Free carriers (electrons) in thallium(I) bromide (space group Cmcm, no. 63) was studied in r2SCAN+SOC, where its Seebeck coefficient at 300 K (doping 1e+18 per cm³) equals -430 μV/K, its Seebeck coefficient at 300 K (doping 1e+19 per cm³) equals -241 μV/K, its Seebeck coefficient at 300 K (doping 1e+20 per cm³) equals -100 μV/K and its Seebeck coefficient at 300 K (doping 1e+21 per cm³) equals -27 μV/K.